* ZrCdRbF7 (#63): DFT-r2SCAN (remark: has imaginary modes; without LO-TO splitting) maximum zone-center phonon frequency (no LO-TO splitting) 588 1/cm
* EuAgSb (P63/mmc): r2SCAN+rVV10 electric field gradient Vzz at Eu 0.76 ×10²¹ V/m², η of the EFG at Eu 0.00, Eu quadrupolar coupling magnitude 16.7 MHz, frequency of the uppermost Eu NQR line 5.00 MHz, electric field gradient Vzz at Ag 13.8 ×10²¹ V/m², η of the EFG at Ag 0.00
* PtRhSb4 (#14): DFT-r2SCAN ΔHf -0.5 eV atom⁻¹
* nickel antimonide (10-11)/barium tungstate (001) interface: r2SCAN+rVV10 (remark: this method failed a lab check: work of separation) work of separation 0.722 J/m2